Formula; Symmetry; Functional; Result; experiment
2H-carborundum; -; r²SCAN; "max. phonon frequency 979 1/cm; maximum ω_LO(Γ) 979 1/cm; phonon band centre 602 1/cm; first-moment Debye temperature 1155 K; largest phonon band gap 122 1/cm; ZPE 111.9 meV/atom"; "zone-centre LO phonon = 968 cm⁻¹ (2H, 298 K, A1, Raman scattering); SiC (3C, F-43m): Debye temperature = 1200 K"
La4PSe3; Cmmm; r2SCAN+rVV10; "ħω_p 3.75 eV; r.m.s. Fermi speed 5.74 ×10⁵ m/s; ρλ 21.1 ×10⁻¹⁶ Ω m²; minimum plasma frequency 3.53 eV; ω_p,max 3.96 eV; ρ × λ (best axis) 19.7 ×10⁻¹⁶ Ω m²"; -